Computed values

crystal, space group, case, method, remark, net magnetic moment [μB/atom]
Cr₃Ru, P4/mmm, "(110) surface, 6.0 Å thin film", r2SCAN+rVV10, "doubtful: the run may have ended in a false, metastable or unconverged electronic or spin state", 1.87